Calculated properties

Cu$_{2}$SiSe$_{3}$ in Cc, +0.75% (010) biaxial strain
functional: r2SCAN
longest distance from Si to its first shell of neighbours: 2.421 Å
strain normal to the (010) plane: -0.531 %